Computed values

According to GFN1-xTB (tight binding), wurtzite BP ((0001)-plane biaxial strain: +2%) has a lowest optical phonon frequency at Γ (imaginary shown as negative) of 190.6 cm-1.

According to G0W0 from r2SCAN, BeB$_2$F$_8$ (I-42d) has a calculated smallest vertical QP gap minus fundamental QP gap (G₀W₀ without e–h interaction) of 0.05 eV.

According to r2SCAN meta-GGA, CuAcPbS$_3$ (Cmcm) has a density of 6.60 g/cm^3, an energy relative to the most stable decomposition products of 67 meV/atom and a cohesive energy E$_c$ of 4.47 eV per atom.

According to r2SCAN meta-GGA, Mo$_2$CuK$_3$O$_8$ (C2/c) has a volume of 17 Å³ per atom.

According to r2SCAN meta-GGA, LuCuAl (P-62m) has a total magnetic moment per atom of 0.0 Bohr magnetons per atom.

At the r2SCAN+rVV10 level, TaHgO$_3$ (P-31m) shows a density of 7.89 g/cm^3, an energy relative to the most stable decomposition products of 67 meV/atom and a cohesive energy E$_c$ of 5.77 eV per atom.

According to DFT (PBE), Al$_4$IrBaSi$_2$ (P4/mmm) has a volume of 19 Å³ per atom.

At the r2SCAN meta-GGA level, the (10-10) BiPd$_2$Te surface (P-6m2) shows a surface energy γ of 0.6 J/m².

At the r2SCAN+rVV10 level, GdBrCl (R3m) shows an energy relative to the most stable decomposition products of 4 meV/atom.

According to DD-r2SCANH with spin-orbit coupling, NaCsS (P4/nmm) has a DD-r2SCANH minimum direct gap minus fundamental gap of 0.11 eV.

At the PET-OMAD-S (machine-learned potential) level, Al (Fm-3m) (under 10 GPa pressure) shows a VRH shear modulus G of 55.43 GPa, a Hill Young's modulus E$_H$ of 144.0 GPa, a single-crystal elastic constant C11 of 177.1 GPa, a single-crystal elastic constant C12 of 90.68 GPa, a single-crystal elastic constant C44 of 65.46 GPa and an isotropic Poisson ratio (VRH) of 0.299. As measured, Al (Fm-3m) at ambient pressure has a shear modulus of 25 GPa, a Young's modulus of 70 GPa (thin rod), a C11 of 106.43 GPa (single crystal, 300 K) and a Poisson's ratio of 0.346 (300 K). As measured, Al (fcc, Fm-3m) at ambient pressure has a C12 of 61 GPa (single crystal) and a C44 of 28.5 GPa.

According to r2SCAN meta-GGA, Al$_5$Zr$_{13}$Sc$_2$ (I4/mmm) has a total magnetic moment per atom of 0.0 Bohr magnetons per atom.

According to r2SCAN+rVV10, ZnCu$_2$Te$_3$ (Imm2) has a total magnetic moment per atom of 0.0 Bohr magnetons per atom.

At the PBE+D3(BJ) level, ZnTe (F-43m) ((001)-plane biaxial strain: +1.6%) shows a lowest optical phonon frequency at Γ (imaginary shown as negative) of 190.7 cm-1.

At the r2SCAN+D3(BJ) level, a 2D sheet of Hf$_3$S$_5$Se (R3) (3-layer stack) shows an energy of cleavage of 0.3 J/m².

According to DFT (PBE), B$_3$N$_2$Sb (I-4m2) has a density of states N(E) averaged over approximately E$_F$ ± 0.2 eV of 0.212 states/eV per atom.